Simulation summary

1. MgZnSe2 (magnesium zinc selenide) (space group I-42d, no. 122): BEEF-vdW formation energy -1.00 eV per atom
2. scheelite LiLuF4: vdW-DF3-opt2 formation energy -3.86 eV per atom
3. Hf3Ni2IrCu3Al3 (space group Imm2): LDA (remark: doubtful: it includes the strain energy of another functional's geometry) formation energy -0.56 eV per atom
4. Li-Cd-Tl compound Li8CdTl3 (space group Cm, no. 8): r²SCAN formation energy -0.26 eV per atom
5. La3MnSb5 (lanthanum manganese antimonide) (space group P63/mcm, no. 193): r²SCAN (remark: doubtful: it includes the strain energy of another functional's geometry) formation energy -0.99 eV per atom
6. Cs2MoI2Cl4 (space group I4/mmm): r²SCAN+U+rVV10 formation energy -1.49 eV per atom
7. AlIn3Se4 (aluminum indium selenide) (space group P1, no. 1), P1 order with 50% unlike pairs: r²SCAN+D3(BJ) formation energy -0.71 eV per atom
8. Cu3GeTa2NbO11 (space group C2/c): r²SCAN formation energy -2.16 eV per atom